Compound; Space group; Method; Result
chalcopyrite ZnGeAs₂; -; r2SCAN meta-GGA; "unit cell volume 360.5 Å³; number of atoms in the cell 16; volume per atom 22.53 Å³"
Pb5O3(CO3)2; P21/c; r2SCAN+rVV10; volume of the conventional unit cell (Z = 4) 1121 Å³